Computed values

With MACE-MPA-0+D3(BJ) (machine-learned potential), we obtain for Ba2BiTaO6 (P21/c) a unit cell volume (Z = 2) of 317.9 Å³ and a volume per atom of 15.90 Å³. With DFT (r2SCAN), we obtain for monoclinic Dy2UC3 (C2/m, #12) a volume of the conventional unit cell of 383.3 Å³ and a number of formula units Z of 4. Calculations on triclinic AsSI (P-1, #2) with DFT (LDA) (remark: doubtful) yield a unit cell volume (Z = 2) of 159.6 Å³. With HISS+SOC, we obtain for Ru2AuGa4 (I4/mmm) a volume of the unit cell of 215.5 Å³, a number of atoms in the cell of 14 and a volume per atom of 15.39 Å³. Calculations on tetragonal HfTiRh2As2 (P-4m2, #115) with hybrid DFT (HSE06) yield a cell volume of 104.4 Å³ and a number of formula units Z of 1. Calculations on orthorhombic Hf2ZrPt3Zn3 (Amm2, #38) with DFT-PBEsol yield a cell volume V (Z = 2) of 303.1 Å³ and a volume per atom of 16.84 Å³. With DFT-PBEsol, we obtain for cubic LiOsSi2O6 (Fm-3m, #225) a conventional cell volume (40 atoms) of 427.6 Å³. With DFT-PBEsol, we obtain for cubic MgZnAl4O8 (F-43m, #216) a unit cell volume of 532.5 Å³ and a number of formula units Z of 4. With DFT-PBEsol, we obtain for rhombohedral Al2O3 (R-3, #148) a cell volume V (hexagonal axes) of 272.8 Å³ and a number of atoms in the cell of 30. With r2SCAN+rVV10, we obtain for orthorhombic Cs2Li3GaSe4 (Ibam, #72) a unit-cell volume of 1043 Å³, a number of atoms in the cell of 40 and a volume per atom of 26.08 Å³. Calculations on In3GaAl2N6 (C2) with DFT (r2SCAN) yield a volume of the conventional unit cell of 310.5 Å³, a number of formula units Z of 2 and a volume per atom of 12.94 Å³. Calculations on hexagonal GeSiC2 (P63mc, #186) with PET-OMat-S+D3(BJ) (machine-learned potential) yield a conventional cell volume of 88.61 Å³, a number of formula units Z of 2 and a volume per atom of 11.08 Å³.